Calculated properties

| crystal | space group | method | remark | net magnetic moment [μB/formula unit] |
|---|---|---|---|---|
| Ba$_{3}$Mn$_{7}$O$_{10}$ | Cmcm | r2SCAN+U | - | 0.00 |
| ZnVSiO5 | P-1 | r2SCAN+U | - | 1.00 |
| BaBC$_{3}$N$_{3}$ | R$\bar{3}$c | r2SCAN | - | 0.00 |
| Li2BC9 | Amm2 | r2SCAN | - | 0.00 |
| Sr$_{3}$GaP$_{3}$ | Cmce | r2SCAN | - | 0.00 |
| Al(SCN)Cl$_{2}$ | Pm | r2SCAN+rVV10 | - | 0.00 |
| Y$_{5}$C$_{2}$I$_{8}$ | C2/m | r2SCAN+rVV10 | - | 0.00 |
| VNiSi | F-43m | PBE | another spin order may be lower | 0.94 |
| CuSe$_{2}$O$_{5}$ | Pbcn | r2SCAN+U | - | 0.00 |
| HfMnNiAl$_{5}$ | I4mm | r2SCAN | - | 3.14 |
| CoSnO3 | R3c | PBE+U | not the ground state | 3.0 |
| RbAgNi$_{2}$F$_{6}$ | R32 | r2SCAN | - | 0.00 |
| La$_{2}$Pd$_{2}$O$_{7}$ | Fd$\bar{3}$m | r2SCAN | - | 0.00 |
| Bi$_{3}$Co$_{3}$O$_{11}$ | Pn$\bar{3}$ | r2SCAN | the magnetic order is undecided | 2.00 |
| KMoCl$_{6}$ | C2/c | r2SCAN+U+rVV10 | - | 0.00 |
| ScWO$_{4}$ | P$\bar{1}$ | r2SCAN | - | 0.00 |
| Mn$_{2}$AlB$_{2}$ MAB phase | - | PBEsol+SOC | other calculations of this phase find no net moment | 0.64 |
| Tm$_{4}$ZrN$_{5}$ | I4/m | r2SCAN | 4f moments left out | 0.00 |
| Mg2Sc3Hf3N8 | C2/m | r2SCAN | - | 0.00 |
| KMnCrF$_{6}$ | P$\bar{3}$1c | r2SCAN+U | - | 8.00 |
| NpP$_{2}$O$_{7}$ | Pa$\bar{3}$ | r2SCAN | - | 3.0 |
| Mg$_{2}$CoH$_{6}$ | Fm$\bar{3}$m | PBEsol | - | 0.00 |
| Tl$_{2}$Se$_{3}$ | C2/c | r2SCAN | - | 0.00 |
| YHfC$_{2}$ | R$\bar{3}$m | PBE | - | 0.00 |